At the optPBE-vdW level, BeHg2TeSe2 in Cmc2_1 shows a formation energy of -0.26 eV per atom.

At the DFT (r2SCAN) level, the Nb-V-Cr-Al compound NbV3Cr4Al4 in P-3m1 shows a formation energy of -0.19 eV per atom.

In the lab, V2O3 (R-3c) shows a formation enthalpy of -1218.8 kJ/mol (hexagonal, 298 K). According to PET-OMATPES (a learned potential that was trained on r²SCAN), at its own relaxed structure and not DFT's, karelianite (V2O3) has a formation energy of -2.60 eV per atom.

At the r²SCAN+U level, MgAl2GeO6 in R3 shows a formation energy of -2.88 eV per atom.

According to DFT (r2SCAN), Sc3PdGa2AlGe2 in Amm2 has a formation energy of -0.80 eV per atom.

According to DFT (r2SCAN), lanthanum molybdenum oxide (La2MoO6) in P-1 has a formation energy of -2.89 eV per atom.

At the DFT (r2SCAN) level, Ti2ON2 in P1 shows a formation energy of -2.13 eV per atom.

At the PBEsol+SOC level, TiSi4C5 in P3m1 (remark: doubtful: it includes the strain energy of another functional's geometry) shows a formation energy of -0.19 eV per atom.

At the DFT (r2SCAN) level, radium molybdenum fluoride (RaMoF6) in R-3m shows a formation energy of -3.31 eV per atom.

According to DFT (r2SCAN), molybdenum cobalt phosphide (MoCoP2) in P6_3/mmc has a formation energy of -0.62 eV per atom.

According to DFT (r2SCAN), zirconium zinc nitride (Zr3Zn3N) in Fd-3m has a formation energy of -0.85 eV per atom.

Experiment gives Li2BeCl4 (phase not stated) a formation enthalpy of -1320 kJ/mol (298 K). At the DFT (r2SCAN) level, lithium beryllium chloride (Li2BeCl4) in I-42m shows a formation energy of -1.90 eV per atom.

According to DFT (r2SCAN), the Ni-Rh-Pd compound NiRhPd4 in C2/m has a formation energy of 0.04 eV per atom.

At the DFT (r2SCAN) level, the Ni-Pd-In compound NiPd4In in C2/m shows a formation energy of -0.26 eV per atom.

According to r²SCAN+rVV10, the Sr-Ca-Bi compound SrCa2Bi2 in P-3m1 has a formation energy of -1.09 eV per atom.

At the DFT (r2SCAN) level, ScAsO3 in R3m shows a formation energy of -2.53 eV per atom.

At the DFT (r2SCAN) level, the La-Pd-Cu compound La4Pd3Cu in Pmm2 shows a formation energy of -0.67 eV per atom.

At the optB88-vdW level, indium gallium arsenide (In5Ga3As8) in Pmm2 (Pmm2 atomic arrangement with 38% mixed pairs) (remark: doubtful: it includes the strain energy of another functional's geometry) shows a formation energy of -0.25 eV per atom.

At the DFT (r2SCAN) level, AgGeF3 in P2_1/c shows a formation energy of -1.92 eV per atom.

According to PET-OMat-S (machine-learned potential), MnGe3SSe3 in Cm (remark: not the ground state) has a formation energy of -0.26 eV per atom.

According to DFT (r2SCAN), scandium hafnium silicide (Sc2HfSi) in P4_2/n has a formation energy of -0.48 eV per atom.

At the r²SCAN+U level, copper niobium oxide (CuNb2O6) in Pbcn shows a formation energy of -2.52 eV per atom.

At the DFT (r2SCAN) level, vanadium rhenium nitride (VRe5N3) in P6_3mc shows a formation energy of -0.38 eV per atom.

At the DFT (r2SCAN) level, BiCuPdSe3 in P212121 shows a formation energy of -0.37 eV per atom.

At the DFT-PBEsol level, tin mercury sulfide (SnHgS2) in R-3m shows a formation energy of -0.28 eV per atom.

At the r²SCAN+U level, double perovskite Pr2CoTiO6 shows a formation energy of -3.18 eV per atom.

According to PET-OMat-S (machine-learned potential), the Sc-Mo-Ga compound Sc2MoGa5 in I4mm has a formation energy of -0.37 eV per atom.

According to SCAN+rVV10, aluminum bismuth sulfide (AlBiS2) in C2/c (remark: doubtful: it includes the strain energy of another functional's geometry) has a formation energy of -0.91 eV per atom.

In experiments on MoC (P-6m2), the formation enthalpy is -8.4 kJ/mol (simple hexagonal, 298 K). According to DFT-PBEsol, γ-MoC has a formation energy of -0.23 eV per atom.

At the SCAN level, C15 ZrCr2 shows a formation energy of 0.12 eV per atom.

At the r²SCAN+U+rVV10 level, MnIn2I8 in C2/m shows a formation energy of -0.65 eV per atom.

According to r²SCAN+rVV10, lithium thallium protactinium selenide (Li2Tl2PaSe4) in C2/m has a formation energy of -1.18 eV per atom.